Computed values

## V3Ni20B6 (Fm-3m), neutral missing vanadium atom (Va(V)), site 4a at 0 0 0, V-rich
r²SCAN results
ΔE_f without atomic relaxation: 2.24 eV

## C34H18O20Sr5 (P-1), neutral missing hydrogen atom (V(H)), site 2i at 0.37 0.64 0.36, H-rich
r2SCAN+rVV10 results
ΔE_f without atomic relaxation: 1.90 eV
total magnetic moment change ΔM: 1 μB

## YCu2O4 (C2/c), neutral missing oxygen atom (V(O)), site 8f at 0.21 0.42 0.1, O-rich
r²SCAN results
ΔE_f without atomic relaxation: 3.16 eV
total magnetic moment change ΔM: 0.0 μB

## V2WO8 (Cm), neutral O vacancy, site 2a at 0.0 0 0.62, O-rich
r²SCAN results
ΔE_f without atomic relaxation: 3.63 eV